Compound & Space group & Functional & Result \\
\hline
BiLi3O4 & P4_2/mnm & r²SCANh & volume of the conventional unit cell 317.1 Å³; number of atoms in the cell 32 \\
Au7Pd5 & C2/m & EAM (force field) & volume of the conventional unit cell 385.5 Å³; number of atoms in the cell 24 \\
Hg3ZrNa2 & P4/mmm & DFT (r2SCAN) & volume of the conventional unit cell 139.8 Å³; number of atoms in the cell 6; volume per atom 23.30 Å³ \\
CuAgCo2 & R-3m & EAM (force field) & volume of the conventional unit cell (hexagonal axes) 156.4 Å³; number of formula units Z 3 \\
MoLi3O4 & Pmmn & r²SCAN+U & volume of the conventional unit cell 163.5 Å³; number of atoms in the cell 16 \\
Ni4AgCuIn2 & Pm & DFT (PBEsol) & volume of the conventional unit cell (Z = 1) 107.8 Å³ \\
Ba2CuZn & P63/mmc & PET-OMat-S (machine-learned potential) & volume of the conventional unit cell (8 atoms) 309.7 Å³ \\
CS2 (carbon disulphide) & P4_2/mnm & rev-vdW-DF2 & volume of the conventional unit cell 157.6 Å³; number of atoms in the cell 6; volume per atom 26.26 Å³ \\
InMnLaTe3 & Pnma & r²SCAN+rVV10 & volume of the conventional unit cell 767.8 Å³; number of atoms in the cell 24 \\
Cu5Co & Cmmm & EAM (force field) & volume of the conventional unit cell 140.5 Å³; number of atoms in the cell 12; volume per atom 11.71 Å³ \\
Cu2Zr3 & I4/mmm & rVV10 & volume of the conventional unit cell (Z = 2) 189.6 Å³ \\
B2NAs & Cm & DFT (PBE) & volume of the conventional unit cell (8 atoms) 87.28 Å³ \\
ScInS2 & R-3m & DFT (r2SCAN) & volume of the conventional unit cell (hexagonal axes, 12 atoms) 272.6 Å³; volume per atom 22.72 Å³ \\
TmCu5Co4Sn4 & I4/mcm & DFT (PBE) & volume of the conventional unit cell (56 atoms) 884.8 Å³ \\
ScRhSb & F-43m & DFT (r2SCAN) & volume of the conventional unit cell (12 atoms) 248.5 Å³ \\
Na3LiAl4O8 & C2 & DFT (PBEsol) & volume of the conventional unit cell 388.8 Å³; number of formula units Z 2 \\